[r2SCAN+rVV10 with HSE06 band edges] P63/mmc BaAgP(0001) on Fd-3m Si(111): valence offset (film less substrate) = 0.482 eV, conduction offset (film less substrate) = 0.102 eV
[r2SCAN+rVV10 with HSE06 band edges] P-43m Cu3VS4(110) on Ia-3 Gd2O3(110) (remark: 4f levels left out): valence offset (film less substrate) = 1.82 eV, conduction offset (film less substrate) = -1.57 eV
[r2SCAN+rVV10 with HSE06 band edges] I4/mmm Ca4Bi2O(001) on Cmc21 K2S3(010): valence offset (film less substrate) = 2.01 eV, conduction offset (film less substrate) = 0.56 eV
[r2SCAN+rVV10 with HSE06 band edges] Fm-3m KBr (100)/I4/mmm Rb2HgO2 (001) heterointerface: valence offset (film less substrate) = -1.90 eV, conduction offset (film less substrate) = 0.223 eV